| Compound | Symmetry | System | Functional | Remark | Result |
|---|---|---|---|---|---|
| Dy2O3 | Ia-3 | Al on Dy's site, site 8a at 0 0 0 | DD-RSH-CAM | further charges may be stable; 4f levels left out | transition level (4+/3+) above Ev 1.32 eV; transition level (4+/3+) below Ec 5.59 eV; triple donor level (3+/2+) above Ev 1.97 eV; triple donor level (3+/2+) below Ec 4.94 eV; transition level (2+/0) above Ev 2.02 eV; transition level (2+/0) below Ec 4.89 eV |
| F12NiP2 | #2 | - | r2SCAN+U+rVV10 | - | site-resolved magnetic moment (Ni) 1.78 μ_B |
| Cr3Mn4V | #47 | - | DFT-r2SCAN | - | average Bader volume per V atom 12.2 Å3; average Bader volume per Cr atom 13.7 Å3; average Bader volume per Mn atom 14.6 Å3 |
| AlHfIrMg | #216 | - | DFT-PBEsol | - | softest optical mode frequency at q = 0 (negative if unstable) 138.0 cm-1 |
| O5Sc2Zn2 | #160 | - | DFT-r2SCAN | - | m* of holes parallel to the (001) plane 2.7 m0; hole effective mass along the c axis 1.5 m0 |
| ZnO/MgxZn1−xO (x = 0.125) heterojunction on ZnO(0001) | - | - | HSE06+SOC | this method failed a lab check: barrier for holes | valence-band edge of ZnO above that of Mg0.125Zn0.875O 0.104 eV |
| Cs | I41/amd | - | DFT-r2SCAN | - | asymmetry parameter η of the Cs EFG tensor 0.00 |
| Br4GeMn | #12 | - | rVV10 | - | bulk elastic modulus 22 GPa |
| titanic sulfate | #62 | - | DFT-HSE06 | - | calculated smallest direct band-gap energy Eg,dir 3.85 eV |
| OPb3Si | #221 | - | DFT-PBEsol | without LO-TO splitting | highest phonon wavenumber at q = 0 (without LO–TO splitting) 131 cm-1 |
| Cl8KMgPu2 | #10 | - | r2SCAN+rVV10 | - | site-resolved magnetic moment (Pu) 5.10 μ_B |
| Al3Pt2Sr2 | #12 | - | DFT-r2SCAN | - | elastic constant C46 4.9 GPa |
| GaIrPdSnSr | #129 | - | DFT-r2SCAN | - | average Bader volume per Sr atom 18.5 Å3; average Bader volume per Ir atom 24.0 Å3; average Bader volume per Pd atom 24.5 Å3; average Bader volume per Ga atom 17.6 Å3; average Bader volume per Sn atom 20.8 Å3 |
| niobium diphosphide | #12 | free holes | r2SCAN+SOC | The undoped crystal's own electrons and holes change the coefficient by 10 μV/K or more up to 10²⁰ per cm³ at 300 K, up to 10²¹ at 600 K and up to 10²¹ at 900 K, and the second set's often at heavier doping and lower temperature too. Those values, of which some even have their sign reversed, hang on the overlap, and on giving electrons and holes the same relaxation time. r2SCAN can close a real gap. HSE06 gives these bands no gap | maximum PF/τ at 300 K 5.6 ×10¹⁰ W/(m K² s); maximum PF/τ at 600 K 19 ×10¹⁰ W/(m K² s); maximum PF/τ at 900 K 31 ×10¹⁰ W/(m K² s) |
| BaCa2MgO8Si2 | #147 | electrons as charge carriers | r2SCAN+SOC | - | S at carrier concentration 1e+18 cm⁻³ and T = 300 K -389 μV K⁻¹; S at carrier concentration 1e+19 cm⁻³ and T = 300 K -200 μV K⁻¹; S at carrier concentration 1e+20 cm⁻³ and T = 300 K -57 μV K⁻¹ |
| Mo2C | P-31m | (0001) surface, ending in C over 3 Mo and, on the other side, ending in 3 Mo over 2 C | DFT-r2SCAN | - | average surface energy 3.04 J/m2; average isotropic surface stress (positive = tensile) 1.0 N/m |